glassy Se-Sb-S-Ge (20 at.% Sb, 17 at.% S and 5 at.% Ge, balance Se) by r2SCAN+rVV10 => mass density (ρ) 4.462 g/cm3, bond length (mean) 2.480 angstrom, energy of formation -0.084 eV/atom
La6MgTe8 (Fm-3m) by HSE06 => computed energy gap including spin-orbit interaction 0.00 eV